Calculated properties

rhombohedral GeTe, (11-20) in-plane biaxial strain of +2% by GGA-PBEsol → theoretical bandgap 0.2 eV [measured: unstrained GeTe (R3m): optical gap = 0.8 eV (crystalline, approximate absorption edge, probably Burstein-shifted above the true gap)]
Cu3ScS3 (space group P63/mmc) by HSE → theoretical bandgap 0.0 eV [measured: Cu3ScS3 (trigonal, P-3): band gap = 1.86 eV (thermal gap from conductivity)]
CdGa2Te4 (space group I-42m) by r²SCAN+rVV10 → theoretical bandgap 0.8 eV
WTiSe3Te, two-dimensional (2D) nanosheet, biaxial in-plane strain ε = +1.5% by GGA-PBE → theoretical bandgap 0.0 eV
CsLuHf2O6 (space group P-31m) by HSE → theoretical bandgap 5.9 eV
ordered ZnSe0.75S0.25 (space group P-43m) by PBEsol+D3(BJ) → theoretical bandgap 1.5 eV
Mg3TeO6 (space group R3) by HSE → theoretical bandgap 5.0 eV
TlBiS2 (space group P63/mmc) by HSE → theoretical bandgap 0.9 eV [measured: TlBiS2 (R-3m): band gap = 0.4 eV]